DFT results

RbRhF6 in R-3m by SCAN+rVV10 → volume of the unit cell (hexagonal axes) 364.2 Å³, number of atoms in the cell 24
TaAlO4 in C2/m by DFT (PBEsol) → unit cell volume (Z = 4) 283.3 Å³
Ir2PdS4 in P21/c by r2SCAN+rVV10 → unit cell volume (Z = 2) 233.0 Å³
Pb2HgICl3 in Cm by MACE-MPA-0 (machine-learned potential) (remark: doubtful: it relaxed to a cell whose proportions differ from the given one's by over 8%) → cell volume (14 atoms) 602.2 Å³, volume per atom 43.01 Å³
Pr7O8Te2 in R-3m by r2SCAN+D4 → unit cell volume (hexagonal axes) 981.8 Å³, number of atoms in the cell 51
GeSiO4 in Pmma by DFT (PBE) → conventional cell volume (12 atoms) 230.3 Å³, volume per atom 19.19 Å³
cristobalite-type BAsO4 in I-4 by r2SCAN+rVV10 → cell volume (Z = 2) 134.0 Å³
Pt4Sr3As4 in Immm by r2SCAN meta-GGA → unit cell volume 491.9 Å³, number of atoms in the cell 22, volume per atom 22.36 Å³
CuAu3 in Pm-3m by DFT (PBEsol) → unit cell volume 62.71 Å³, number of atoms in the cell 4
FeAgCs2Cl6 in Fm-3m by DFT (PBEsol) (remark: not the ground state) → unit cell volume (Z = 4) 1028 Å³
Sn7Fe8La8Ca8SbO48 in P1 by r2SCAN+U → volume of the unit cell 996.8 Å³, number of formula units Z 1, volume per atom 12.46 Å³
Cr3NiLi4O8 in C2/m by r2SCAN meta-GGA → cell volume (Z = 2) 274.9 Å³, volume per atom 8.590 Å³
Al6PAs5 in P3m1 by DFT (PBEsol) → unit-cell volume (Z = 1) 269.9 Å³
Pd3Ni2CoFe6 in C2/m by PET-OMat-S (machine-learned potential) → conventional cell volume 302.7 Å³, number of formula units Z 2
RhMgF6 in R-3 by PET-OMat-S (machine-learned potential) → unit cell volume (hexagonal axes, Z = 3) 315.8 Å³
Mg4AgAs3 in P-6m2 by DFT (PBEsol) → conventional cell volume (8 atoms) 175.1 Å³
TaSTe in I-4m2 by DFT (PBEsol) → cell volume 568.4 Å³, number of atoms in the cell 24
In2Y2La2KN3 in R-3m by r2SCAN meta-GGA → volume of the conventional unit cell (hexagonal axes) 675.9 Å³, number of formula units Z 3
ZrHfO4 in I41md by SevenNet-l3i5 (machine-learned potential) → cell volume V 552.8 Å³, number of atoms in the cell 48
Sr2IrPtCN in F222 by HISS → cell volume 915.0 Å³, number of atoms in the cell 48
Ba2SiSe4 in P21/m by DFT (PBE) → unit-cell volume 439.5 Å³, number of atoms in the cell 14
MgGa2GeN4 in I-42m by r2SCAN meta-GGA → unit cell volume 185.1 Å³, number of atoms in the cell 16
In3AlN2As2 in Pm by PET-OMAD-S (machine-learned potential) → unit cell volume 150.9 Å³, number of formula units Z 1, volume per atom 18.86 Å³
C22H34MnN6O12 in P-1 by r2SCAN+rVV10 → cell volume (75 atoms) 645.8 Å³